Calculated properties

* Mg₃SnS₄ (P4/mmm): DFT (LDA) conventional cell volume (8 atoms) 153.3 Å³, volume per atom 19.16 Å³
* ordered Cs₁.₅K₁.₅As (R-3m): SevenNet-l3i5 (machine-learned potential) conventional cell volume (hexagonal axes) 1214 Å³, number of atoms in the cell 24
* MgCl₂ (Fm-3m): DFT-r2SCAN conventional cell volume (Z = 4) 252.2 Å³
* Ga₂NAs (P3m1): PET-OMAD-S (machine-learned potential) conventional cell volume 66.65 Å³, number of atoms in the cell 4
* Sn₄FeAl₂O (P-3m1): DFT-r2SCAN conventional cell volume 154.8 Å³, number of atoms in the cell 8
* Ba₂Pa₂O₇ (I4/mmm): DFT-r2SCAN conventional cell volume (22 atoms) 422.4 Å³
* fcc Pd: vdW-DF-cx conventional cell volume 58.68 Å³, number of atoms in the cell 4
* Cu₂GaBO₄ (I-4): DFT-HSE06 conventional cell volume (Z = 2) 157.3 Å³, volume per atom 9.830 Å³
* In₂Te₅ (I4/m): PET-OMat-S (machine-learned potential) conventional cell volume (Z = 2) 516.5 Å³
* K₆Na₂MnW₆O₂₄·12H₂O (R-3m): r2SCAN+U conventional cell volume (hexagonal axes, Z = 3) 2691 Å³, volume per atom 11.96 Å³
* Sr₃AlO (Pm-3m): DFT-r2SCAN conventional cell volume 138.0 Å³, number of formula units Z 1
* Er₄Zr₃O₁₂ (P-1): DFT-r2SCAN conventional cell volume (Z = 1) 245.5 Å³